Calculations on a-Hf0.79Zr0.15Ba0.06Ox with r2SCAN+rVV10 (remark: a learned potential made the glass) yield a mass per unit volume of 8.55 g/cm³.

Calculations on amorphous As50Ga17Te33 with r2SCAN+rVV10 (remark: a learned potential made the glass) yield a mass per unit volume of 5.18 g/cm³.

With r²SCAN, we obtain for monoclinic Pd2HfO5 in P2_1 a theoretical density of 8.28 g/cm³, a decomposition energy ΔEd (compound minus competing phases) of 110 meV per atom and a cohesive energy Ec of 5.23 eV per atom.

Calculations on monoclinic Sn3O4 in C2/m with r2SCAN+rVV10 yield a theoretical density of 6.17 g/cm³ and a cohesive energy Ec of 4.70 eV per atom.